PET-OMAD-S (machine-learned potential) run on In3Ga2Al2As7 (I-4m2) finished: wavenumber of the lowest-lying optical phonon at the Brillouin zone centre (negative if imaginary) = 37.28 cm^-1
HSE06, as a correction to r2SCAN+rVV10 run on Cs2MgTe2(010) surface (Ibam) finished: HSE06 ionization potential of the most stable surface = 3.92 eV, surface HSE06 electron affinity = 0.80 eV
r2SCAN+rVV10 run on CeSe2Br2 (C2/m), at 300 K finished: phonon frequency below which 50% of the heat is carried = 22 cm^-1, phonon frequency below which 90% of the heat is carried = 85 cm^-1
AM05 run on Hf2Cr3Mn (R-3m) finished: mean atomic volume = 14.0 Å³ per atom